Calculated properties

When an Ag vacancy defect (Vac_Ag) in rhombohedral Ag3NSeO3 (space group R3c, rhombohedral) is calculated with r²SCAN with HSE06 band edges, the number of unpaired electrons per defect of charge +1 is 0.00 and the number of unpaired electrons per defect of charge 0 is 1.
We ran r²SCAN shifted to the HSE06 gap on rhombohedral Li2CrPoO6 (space group R3, rhombohedral) and found that its n(E ⊥ c) at 589 nm is 3.14 and its index of refraction along c at a wavelength of 589 nm is 2.63.